First-principles data

compound	symmetry	system	method	remark	result
cubic LiCu₃	Pm-3m	-	SevenNet-0 (machine-learned potential)	-	cell volume per atom 11.9 Å³/atom
cubic Ni₂Pr	Fd-3m	-	DFT (r2SCAN)	-	reflectance (λ = 450 nm) 61 %; reflectance (λ = 550 nm) 60 %; reflectance (λ = 633 nm) 58 %; reflectance (λ = 650 nm) 57 %
tetragonal Cu₂SrO₄	P4/mnc	-	DFT (r2SCAN)	-	cell volume per atom 14.0 Å³/atom
orthorhombic HfCaTlF₇	Cmcm	-	DFT (r2SCAN)	-	mean net atomic charge of Tl from Bader analysis 0.92 e; mean net atomic charge of Ca from Bader analysis 1.70 e; mean net atomic charge of Hf from Bader analysis 2.92 e; mean net atomic charge of F from Bader analysis -0.79 e
hexagonal GaPt₂Sb	P-6m2	-	DFT (r2SCAN)	-	cell volume per atom 18.9 Å³/atom
Zr₂Se (010) (Pnnm)/LaAsTe (100) (Pnma) interface	-	-	r2SCAN+rVV10	-	smallest cross-interface atomic separation 2.62 Å; interface dipole 1.61 eV
rhombohedral MgHfB₂O₆	R-3	-	hybrid DFT (HSE06)	-	calculated VBM–CBM gap 6.80 eV
Ba2PbSn2O7	I4/mmm	at 10 GPa	DFT (r2SCAN)	-	hole effective mass m_h* harmonically averaged over directions 1.893 m_e
orthorhombic Sr₂BN₂F	Pnma	-	r2SCAN+U, at the ground state's structure	-	estimated energy separation from the Ce³⁺ 5d state to the conduction band minimum 0.38 eV
tetragonal PtCo₂Hf₂	P4/mbm	-	DFT (r2SCAN)	-	Hf-5d N(E_F) per eV per Hf atom 0.71; Co-3d N(E_F) per eV per Co atom 0.48; Pt-5d N(E_F) per eV per Pt atom 0.17
hexagonal Al₃Au₂Sr	P6/mmm	-	MS2	doubtful: it includes the strain energy of another functional's geometry	formation energy per atom -0.55 eV/atom
tetragonal Ir₃La₅	P4/ncc	Mössbauer hyperfine parameters of 193Ir	DFT (r2SCAN)	-	site-averaged isomer shift δ_IS (rel. to Ir metal) 2.58 mm/s